1. Co6ZrSiGe5 (P6mm): PBEsol volume of the conventional unit cell (Z = 1) 164.5 Å³